Calculated properties

formula; space group; case; method; result
LaBr; P6_3/mmc, no. 194; -; phonons alone in r2SCAN, at 300 K; electron MFP at 300 K from r²SCAN 11.5 nm
cubic BAs; F-43m, no. 216; biaxially strained by -2.4% in the (001) plane; GFN1-xTB (tight binding); electron effective mass m* 0.35 m₀
Mn2CrTaO6; R3, no. 146; -; r2SCAN+U; magnetization M 0.00 μB/atom
Cs4Ge2BrCl7; Cm; -; r2SCAN+rVV10; volume 34.6 Å^3/atom
MnCO3·H2O; P2_1/c, no. 14; -; r2SCAN+U+rVV10; "maximum local magnetic moment 4.27 μ_B; magnetization 0.00 T; energy of the lowest non-ferromagnetic order relative to the ferromagnetic state -9 meV per magnetic atom"
TlLuSe2; R-3m, no. 166; -; DFT (PBE); volume 28.6 Å^3/atom
Ni2BeH; P-4m2, no. 115; -; r2SCAN meta-GGA; E_form -0.21 eV/atom
Tl2CuBeCl6; P2_1/m, no. 11; -; r2SCAN+rVV10; magnetization M 0.00 μB/atom